First-principles data

Formula, Space group, System, Method, Remark, Result, experiment
PdSi4P4, P1, -, r2SCAN, -, stiffness matrix element C44 57.0 GPa; stiffness matrix element C55 69.9 GPa; stiffness matrix element C66 71.1 GPa; stiffness matrix element C14 -2.7 GPa; stiffness matrix element C15 15.2 GPa; stiffness matrix element C16 1.4 GPa, -
HfTi7N8, Fm-3m, at 300 K, r2SCAN, "metallic, and in good metals electrons carry most of the heat; the lattice part leaves out scattering by electrons, so may be too high", electronic contribution to the thermal conductivity at 300 K (Wiedemann–Franz law) 34 W m⁻¹ K⁻¹; κ_L 19 W m⁻¹ K⁻¹; κ_lat without phonon-isotope scattering 20 W m⁻¹ K⁻¹; phonon thermal conductivity κ_ph in grains of size 100 nm 9.8 W m⁻¹ K⁻¹; phonon thermal diffusivity 6.0 mm²/s; volumetric heat capacity at constant volume 3.17 MJ/(m³ K); heat-capacity-weighted mean anharmonic linewidth relative to frequency (%) 1.4, -
Ga2Rh4La3Si2, Immm, -, r2SCAN, -, La 5d partial density of states at the Fermi level per eV per La atom 0.72; La 4f partial density of states at the Fermi level per eV per La atom 0.086; Rh 4d partial density of states at the Fermi level per eV per Rh atom 0.35; Ga 4s partial density of states at the Fermi level per eV per Ga atom 0.030; Ga 4p partial density of states at the Fermi level per eV per Ga atom 0.82; Si 3p partial density of states at the Fermi level per eV per Si atom 0.25, -
Ti2S3, P-31c, -, r2SCAN, -, nearest-neighbour bond length d(Ti–S) 2.45 Å, -
Mg6In2N, Fm-3m, "(111) surface, 5.1 Å film", HSEsol, doubtful, mean density of states in a window of roughly ±0.2 eV centred on E_F 0.418 states/eV per atom, -
Zn6Zr2Sc, P6/mmm, -, r2SCAN, -, Sc 3d partial density of states at the Fermi level per eV per Sc atom 1.11; Zr 4d partial density of states at the Fermi level per eV per Zr atom 1.24; Zn 3d partial density of states at the Fermi level per eV per Zn atom 0.017, -
BiGaWO6, P312, -, r2SCAN, -, volume 12.7 Å³ per atom, -
gold(I) fluoride (AuF), P21/m, calculated at 600 K, r²SCAN+rVV10, -, median group velocity of heat-carrying phonons along the direction of lowest thermal conductivity 0.75 km/s; median τ of heat-carrying phonons along the direction of lowest κ 4.3 ps, -
(101) SnSr3S4 surface, I4/mmm, "terminated by a half layer of SnS, with SrS beneath, from the bulk band edges", r²SCAN+rVV10, -, E_vac − E_CBM 3.11 eV, -
"amorphous TeO2-WO3-Na2O-Nb2O5 (19 mol% WO3, 7 mol% Na2O and 4 mol% Nb2O5, balance TeO2)", -, -, r²SCAN+rVV10, a learned potential made the glass, "κ_min (Cahill-Pohl, 300 K) 0.60 W m⁻¹ K⁻¹; Cahill–Pohl κ_min in the high-temperature limit 0.63 W m⁻¹ K⁻¹; speed of sound (longitudinal) 3.27 km/s; shear wave speed 1.84 km/s", -
Cs3B12H12I, R-3m, -, r2SCAN, -, nearest-neighbour bond length d(B–H) 1.20 Å; nearest-neighbour bond length d(Cs–H) 3.18 Å; nearest-neighbour bond length d(H–I) 3.66 Å, -
Ru3Mn, Pmmn, -, r2SCAN, -, "resistivity × MFP, worst axis 25.1 ×10⁻¹⁶ Ω m²", -
La2Ir3ZnAl4, P-4m2, -, r2SCAN, -, La 5d partial density of states at the Fermi level per eV per La atom 0.93; La 4f partial density of states at the Fermi level per eV per La atom 0.11; Ir 5d partial density of states at the Fermi level per eV per Ir atom 0.58; Zn 3d partial density of states at the Fermi level per eV per Zn atom 0.020; Al 3p partial density of states at the Fermi level per eV per Al atom 0.59, -
AlSbSe3, Cmc21, -, r²SCAN+rVV10, -, net magnetic moment μ 0.00 μ_B/atom, -
CdAsP, I212121, -, HSE06, -, calculated bandgap 1.17 eV, -
C19H16O3, P-1, -, r²SCAN+rVV10, -, volume 8.9 Å³ per atom, -
C18H13N3O, P-1, -, r²SCAN+rVV10, -, average C Bader charge 0.18 e; average H Bader charge 0.07 e; average O Bader charge -1.23 e; average N Bader charge -0.97 e, -
MnP-type platinum monogermanide, Pnma, -, LDA, -, mean density of states in a window of roughly ±0.4 eV centred on E_F 0.278 states/eV per atom, -
I4/mmm TiAl3(112) on R-3m CuAlO2(11-20), -, -, r²SCAN+rVV10, -, shortest distance across the interface 1.91 Å; interfacial dipole shift 0.57 eV, -
UPtRbSe3, Cmcm, -, r²SCAN+rVV10, -, calculated energy gap including spin-orbit interaction 0.00 eV, -
YIn/diamond(111) interface, -, -, r²SCAN with HSE06 band edges, this method failed its lab check, Φ_Bn 4.31 eV; Φ_Bp 0.99 eV, -
C14H15FO3S, P-1, -, r²SCAN+rVV10, -, Bader volume averaged over C sites 9.2 Å3; Bader volume averaged over H sites 6.6 Å3; Bader volume averaged over O sites 16.4 Å3; Bader volume averaged over S sites 26.2 Å3; Bader volume averaged over F sites 16.4 Å3, -
Rb2GeCl5F, I4mm, -, r²SCAN+rVV10, -, m_h* (ab plane) 1.1 m0, -
BiSbTe3, R3m, -, r²SCAN+rVV10, -, conduction-band density-of-states effective mass 0.20 m0; CB effective density of states at 300 K 2.3e+18 cm⁻³; energy separation between the two lowest conduction bands 0.18 eV; hole mass 0.20 m0; hole DOS mass m_dh 0.20 m0; effective density of states for holes at T = 300 K 2.3e+18 cm⁻³, "BiSbTe3 (R-3m): hole mass = 0.14 m_e (single crystal, cyclotron mass, p-type metallic sample, Shubnikov-de Haas oscillations)"
CaFe2AsP, I4mm, -, r2SCAN, -, logarithmic derivative of the magnetic moment with respect to volume 0.93; B 57.6 GPa, -
ordered Sn0.75Ge0.25Te, R3m, -, r²SCAN+rVV10, -, mean linear CTE at 300 K 14.5 10⁻⁶/K; full-QHA average linear expansion coefficient α at 300 K 15.8 10⁻⁶/K; average Gruneisen parameter at 300 K 1.19; (∂P/∂T)_V at 300 K 1.5 MPa/K; volumetric expansion from zero-point vibrations relative to the static lattice 0.24 % of volume; average atomic volume at 300 K 31.60 Å³ per atom, -
cesium neodymium tetraphosphate (CsNdP4O12), P21, "(100) face, O-terminated, with O and P beneath", r2SCAN, -, vertical relaxation of surface oxygen (negative towards the centre of the slab) 0.14 Å, -
PdMg2H4, C2/c, -, r2SCAN, -, calculated min. direct gap 2.40 eV, -
Al7Cu6Pt, P2/m, -, HSE06, -, volume 13.5 Å³ per atom, -
stannite ZnCu2SiTe4, I-42m, "biaxially strained by +3% in the (110) plane, cell otherwise fixed", r2SCAN, -, strain energy 18.44 meV per atom; average in-plane stress (tensile positive) 3.494 GPa, -
CrP4O12, P-1, -, r²SCAN+U, without LO-TO splitting, highest optical phonon frequency at Γ 1288 cm⁻¹, -
NbHf3CN2, Imm2, -, PBEsol, without LO-TO splitting, highest optical phonon frequency at Γ 609 cm⁻¹, -